First-principles data

r²SCAN+U+rVV10 predicts that SrLaMnO4 [Cmmm] has a ρ<sub>calc</sub> of 6.09 g/cm^3, an energy relative to the most stable decomposition products of -6 meV per atom and a density of states at the Fermi level of 0.07 per eV per atom.
GGA-PBEsol gives wurtzite AlN [P63mc] (+0.75% uniaxial strain along [11-20]) a bulk modulus K of 199 GPa. Experiment gives unstrained AlN (wurtzite, P63mc) a bulk modulus of 202 GPa.
HSEsol predicts that RbLuI4 [P2/c] has a calculated band gap E<sub>g</sub> of 4.4 eV.
GGA-PBEsol predicts that rock-salt PbTe [Fm-3m, #225] (under biaxial strain of +1.5% in the (001) plane, other dimensions fixed) (remark: doubtful) has an ε<sub>∞</sub> (isotropic average) of 28.84 and a n<sub>avg</sub> (long-wavelength limit, mean over directions) of 5.370. As measured, unstrained PbTe (Fm-3m) has a refractive index of 5.66 (at 10000 nm, 300 K). As measured, unstrained PbTe (rock-salt, Fm-3m) has an electronic permittivity of 32.6.
r²SCAN+U predicts that orthorhombic FeGaO3 [Pna21] has an enthalpy of formation of -1.9 eV per atom.
r²SCAN+rVV10 predicts that tetragonal ordered CuBr<sub>0.5</sub>Cl<sub>0.5</sub> [P4/nmm, #129] has a ρ<sub>calc</sub> of 5.07 g/cm^3 and a cohesive energy (E<sub>coh</sub>) of 3.18 eV per atom.
r²SCAN gives trigonal CoRhAl<sub>3</sub> [P3m1, #156] (remark: without LO-TO splitting) a maximum zone-center phonon frequency (no LO-TO splitting) of 385 cm-1.
r²SCAN predicts that tetragonal TlCuZnS<sub>2</sub> [I-4m2, #119] has an energy relative to the most stable decomposition products of 65 meV per atom.
GGA-PBE predicts that monoclinic PtPd<sub>2</sub>NiGe<sub>4</sub> [Pm, #6] (+1% biaxial strain parallel to (001)) has a calculated band gap E<sub>g</sub> of 0.0 eV.
GGA-PBEsol gives rhombohedral PbMgSe<sub>2</sub> [R-3m, #166] (lattice parameters set to PbCdSe<sub>2</sub> values) a ⟨d<sub>NN</sub>⟩ of 2.875 angstrom and an average Mg-site bond length (6 nearest neighbors) of 2.810 angstrom.
r²SCAN predicts that tetragonal Zr<sub>3</sub>Cd [P4/mmm, #123] has an enthalpy of formation of -0.1 eV per atom.
GGA-PBE gives orthorhombic AlGaNAs [Pmm2, #25] a density of states within about 0.2 eV of the Fermi energy of 0.155 states/eV per atom and an average v<sub>F</sub> of 4.597 10⁵ m/s.